Task: estimate the r2SCAN result for AgAl$_3$P$_2$Se$_2$ (P-4m2).
Answer: cell volume (8 atoms) 180.3 Å³ and volume per atom 22.54 Å³

Q: What does PBE give for BaPbSn$_2$O$_6$ (P4/mmm)?
A: The cell volume is 142.5 Å³ and the number of formula units Z is 1.

Task: estimate the r2SCAN+D4 result for (PCl$_3$)(POCl$_3$) (P-1).
Answer: cell volume (Z = 2) 484.4 Å³

Q: What does HSE06 give for LiZr$_3$O$_5$N (P3m1)?
A: The cell volume (Z = 1) is 113.8 Å³.

Task: estimate the r2SCAN result for Cd$_2$SnBr$_6$ (P-31m).
Answer: cell volume 281.4 Å³ and number of formula units Z 1

Q: What does PBEsol give for PtCuSb$_2$ (P-3m1)?
A: The cell volume is 79.38 Å³ and the number of formula units Z is 1.

Q: What does PBE+D3 give for Sb$_4$O$_3$S$_3$ (C2)?
A: The cell volume is 450.5 Å³, the number of formula units Z is 2 and the volume per atom is 22.52 Å³.

Task: estimate the r2SCAN result for PdCu$_2$Al (P4/mmm).
Answer: cell volume (Z = 1) 51.67 Å³ and volume per atom 12.92 Å³

Q: What does r2SCAN give for Ti$_4$CO (P2/m)?
A: The cell volume (Z = 1) is 75.47 Å³.

Task: estimate the r2SCAN result for MgGa$_2$HfO$_6$ (R3).
Answer: cell volume (hexagonal axes) 314.5 Å³ and number of formula units Z 3

Task: estimate the PET-OMat-S+D3(BJ) (machine-learned potential) result for HfZr$_2$Se$_6$ (C2/m).
Answer: cell volume 438.0 Å³ and number of formula units Z 2

Q: What does r2SCAN+rVV10 give for Cs$_2$O (Fd-3m)?
A: The cell volume is 1544 Å³ and the number of atoms in the cell is 48.